With rMS-RPBEl, we obtain for MnFe5GeGa (Amm2) (+1.5% uniaxial strain along [010]) an electronic density of states near the Fermi level (within about 0.2 eV) of 0.715 states/eV per atom, a spin polarization near the Fermi level of 13.52 % and a maximum site-projected spin moment of 2.301 μB.

Calculations on AlNiRuMo (F-43m) (using the TiRuNiAl cell parameters) with HISS yield an electronic density of states near the Fermi level (within about 0.2 eV) of 0.282 states/eV per atom, a spin polarization near the Fermi level of 98.39 % and a maximum site-projected spin moment of 1.413 μB.

Calculations on ScIrCoGe (F-43m) with optB88-vdW yield an electronic density of states near the Fermi level (within about 0.2 eV) of 0.331 states/eV per atom, a Fermi velocity averaged over the Fermi surface of 4.394 10⁵ m/s, a spin polarization near the Fermi level of 88.21 % and a maximum site-projected spin moment of 0.954 μB.

Calculations on W2ZrTa3 (P4/mmm) (using the Ta3NbW2 cell parameters) with DFT-PBEsol yield an electronic density of states near the Fermi level (within about 0.2 eV) of 0.939 states/eV per atom.

In the lab, unstrained FePd (CuAuI type, P4/mmm) shows an ordered moment of 2.85 μB (for Fe). With OFR2, we obtain for FePd (I41/amd) (+1% biaxial strain in the (001) plane) an electronic density of states near the Fermi level (within about 0.2 eV) of 0.929 states/eV per atom, a Fermi velocity averaged over the Fermi surface of 3.085 10⁵ m/s, a spin polarization near the Fermi level of -71.26 %, a maximum site-projected spin moment of 2.995 μB, a strain energy of 1.600 meV per atom and a mean in-plane normal stress in the tension-positive convention of 2.102 GPa.

Calculations on CuCo4Sc5 (P4/mmm) with DFT-PBEsol yield an electronic density of states near the Fermi level (within about 0.2 eV) of 0.522 states/eV per atom, an isotropic shear modulus μ (Hill approximation) of 54.66 GPa, a Young's modulus (Voigt–Reuss–Hill average) of 142.7 GPa, a single-crystal elastic constant C11 of 201.7 GPa, a single-crystal elastic constant C12 of 86.90 GPa and a single-crystal elastic constant C13 of 82.60 GPa.

With DFT-r2SCAN, we obtain for PdPt5Ge3 (Amm2) an electronic density of states near the Fermi level (within about 0.2 eV) of 0.246 states/eV per atom.

Calculations on a (110)-cut slab of Mn2NbTa3 (t_film ≈ 9 Å, surface ∥ parent {110}_cubic, outermost Mn → Ti) with DFT-r2SCAN yield an electronic density of states near the Fermi level (within about 0.2 eV) of 1.086 states/eV per atom.